Computed values

We ran rev-vdW-DF2 on trigonal ReNiPdSe$_6$ (P312, No. 149) and found that its unit cell volume is 177.4 Å³ and its number of atoms in the cell is 9. We ran r2SCAN on hexagonal LaZnSi (P$\bar{6}$m2, No. 187) and found that its unit cell volume (3 atoms) is 67.92 Å³ and its volume per atom is 22.64 Å³. We ran PBEsol on hexagonal LaAl (P6$_3$/mmc, No. 194) and found that its unit cell volume is 201.7 Å³, its number of atoms in the cell is 8 and its volume per atom is 25.22 Å³. When tetragonal TiNb$_4$NiSn$_2$ (I4/mcm, No. 140) is calculated with r2SCAN, the unit cell volume (32 atoms) is 565.4 Å³.